Li2Cd3 (P4/mbm) / r²SCAN, for the best-conducting or the mean polarisation / ħω_p of the lowest plasmon (most conductive polarisation or polarisation average): 8.46 eV
Cd3UO6 (P21/c), temperature: 300 / Boltzmann equation in PET-OMat, on a structure that the potential relaxed and DFT didn't / ratio of coherences' conductivity κ<sub>C</sub> to total lattice thermal conductivity at 300 K (Boltzmann equation, machine-learned force field): 26 % / relative weight of the four-phonon channel in the scattering of phonons that carry heat, from MLIP-based Boltzmann transport at 300 K: 14 % / mean free path above which phonons carry half of the heat at 300 K (Boltzmann transport, machine-learned potential): 5.2 nm
rubidium palladium chromium fluoride RbPdCrF<sub>6</sub> (F-43m, No. 216) / GGA-PBE / max. atomic moment: 2.37 μ_B / μ_0M_s: 0.39 T / magnitude of the spin polarisation of the Fermi-level density of states: 35 % / magnetic energy difference ΔE = E<sub>other</sub> − E<sub>FM</sub> (lowest-energy other order): 21 meV per magnetic atom
GaAlSiO<sub>5</sub> (P-1, No. 2), gap: G0W0, wavelength: 589, thickness: 500 / r²SCAN / computed Kane energy parameter of the lowest vertical band-to-band transition: 0.00 eV
thallium(I) fluoride-I / the Bethe-Salpeter equation (on r²SCAN's bands) / BSE binding energy of the lowest singlet exciton: 0.335 eV / E(first bright exciton) − E(S<sub>1</sub>): 0.000 meV / total oscillator strength of the lowest bright exciton: 5.50 per nm³
potassium indium fluoride KIn<sub>2</sub>F<sub>7</sub> (Cmmm, No. 65) / r²SCAN / mass per unit volume: 4.45 g/cm³ / formation energy ΔE<sub>cp</sub> relative to the most competing phases: -8 meV/atom / cohesive energy per atom: 4.06 eV atom⁻¹; vs observed: KIn2F7 (P21/m): density 4.58 g/cm³ (single crystal, measured density)
NaCa2ScO4 (Cmmm) / r²SCAN+rVV10 / mass per unit volume: 3.48 g/cm³ / formation energy ΔE<sub>cp</sub> relative to the most competing phases: 10 meV/atom / cohesive energy per atom: 5.86 eV atom⁻¹
BAl<sub>2</sub>As<sub>3</sub> (P3m1, No. 156) / PET-OMAD-S (machine-learned potential) / incompressibility: 79 GPa
rubidium bromide (Fm-3m, No. 225), same cell size and shape as RbI / GGA-PBEsol / Poisson's ratio (Hill): 0.139 / v<sub>L</sub> (polycrystal): 1.877 km s⁻¹ / isotropic aggregate V<sub>S</sub>: 1.215 km s⁻¹ / θ<sub>D</sub> from elastic constants: 108.9 K; vs observed: unstrained RbBr (B1, Fm-3m): longitudinal speed of sound 2.58 km/s (polycrystal), transverse speed of sound 1.37 km/s (polycrystal); unstrained RbBr (phase not stated): Debye temperature 130 K (100 to 300 K, calorimetric, chosen to fit specific heat at 100-300 K); unstrained RbBr (rock salt, Fm-3m): Poisson's ratio 0.297 (single crystal, 300 K, Hill average of measured single-crystal constants, ultrasonic pulse)
YNiSb (F-43m) / r²SCAN+rVV10 / computed bandgap: 0.4 eV
strontium gallium tin hydride SrGaSnH (P3m1, No. 156), under biaxial strain of +1.6% in the (0001) plane / GGA-PBEsol / arithmetic mean of the Voigt and Reuss shear moduli: 32.02 GPa / VRH Young's modulus: 75.57 GPa / elastic tensor component C<sub>11</sub>: 105.0 GPa / elastic tensor component C<sub>12</sub>: 23.14 GPa / elastic tensor component C<sub>13</sub>: 17.79 GPa
BaZnOTe (P63mc) / HSE / computed lowest direct bandgap: 2.93 eV / mass per unit volume: 5.52 g/cm³
BaCo<sub>2</sub>Ge<sub>2</sub>O<sub>7</sub> (Cmcm, No. 63) / r²SCAN, at 300 K with vibrations / mean atomic volume at T = 300 K (r²SCAN, lattice vibrations included): 15.19 Å^3/atom
Y-Fe-Cu-Ag compound Y<sub>12</sub>Fe<sub>2</sub>Cu<sub>2</sub>Ag<sub>3</sub> (Immm, No. 71) / r²SCAN / V/N: 26 Å^3/atom
tungsten oxytetrabromide (I4, No. 79) / a switching path (energies and Berry phases in r²SCAN+D4) / ideal switching field: 3.4 MV/cm
Hg<sub>8</sub>Sb<sub>3</sub>O<sub>4</sub>F<sub>15</sub> (P-1, No. 2) / HSE / computed lowest direct bandgap: 3.28 eV
RhReAs<sub>2</sub>Te<sub>2</sub> (P2<sub>1</sub>, No. 4) / r²SCAN / heat of formation: -0.3 eV atom⁻¹
scandium tin fluoride ScSn<sub>3</sub>F<sub>9</sub> (R-3, No. 148) / r²SCAN+rVV10 / static ε<sub>r</sub>: 13
lithium magnesium orthosilicate (I-4, No. 82) / HSE / heat of formation: -2.7 eV atom⁻¹
Cs5ScTe8 (I-4) / r²SCAN+rVV10 / V/N: 48 Å^3/atom
Na3IrH4 (I4/mmm) / r²SCAN / heat of formation: -0.3 eV atom⁻¹
fluorite-type lutetium dihydride (Fm-3m, No. 225) / r²SCAN / electron-phonon coupling strength λ: 0.335 / electron mean free path at 300 K: 10.01 nm
EuBrCl (Pnma, No. 62) / r²SCAN+rVV10 / total magnetic moment per atom: 2.3 μB per atom
antifluorite Rb2Se (Fm-3m), -0.75% biaxial strain in the (001) plane / GGA-PBEsol (remark: doubtful) / hole effective mass m<sub>h</sub>* harmonically averaged over directions: 2.284 m0